DFT results

crystal	symmetry	theory	result
Nd3Fe5O12	Ia-3d	r²SCAN+U	site moments without 4f moments (O) 0.07 μB
CsTmMnCl6	P312	r²SCAN+U+rVV10	site moments without 4f moments (Mn) 4.50 μB